{"compound": "tetragonal AgCuCdSiSe4", "space_group": "I-4, no. 82", "system": "Ag vacancy", "method": "DD-RSH-CAM", "(0/-1) charge transition level above the VBM [eV]": 0.07, "(0/-1) charge transition level below the CBM [eV]": 1.78}
{"compound": "ThHTeBr", "space_group": "R3m", "method": "r2SCAN+rVV10 shifted to the HSE06 gap", "static refractive index n(0)": 2.60, "optical dielectric constant": 6.74, "refractive index n (λ = 589 nm)": 2.86, "long-wavelength birefringence": 0.138, "birefringence (λ = 589 nm)": 0.233, "Abbe's number": 6.1}
{"compound": "tetragonal Fe4RhPd4", "space_group": "I4/mmm, no. 139", "method": "r²SCAN", "volume scaling exponent of the magnetic moment": 0.37, "B [GPa]": 183}
{"compound": "tetragonal strontium zirconate", "system": "antisite Zr on the Sr sublattice", "method": "r2SCAN with HSE06 band edges", "remark": "further charges may be stable; The perfect crystal gains by a distortion that a defect or a carrier set off in another calculation, so it is probably unstable at 0 K, and these numbers are for the undistorted form", "ZPL for capture of a valence-band hole (initial charge state +1) [eV]": 4.50, "reorganisation energy λ for hole capture by a centre of charge +1 [eV]": 1.04, "avg. phonon energy (h⁺ capture at q = +1) [meV]": 56, "lower bound on the Huang–Rhys factor S for hole capture in charge state +1": 18.5, "classical activation energy for non-radiative capture of a hole by the defect with charge +1 [eV]": 2.86, "luminescence peak if a centre of charge +1 captures a hole radiatively [eV]": 3.46}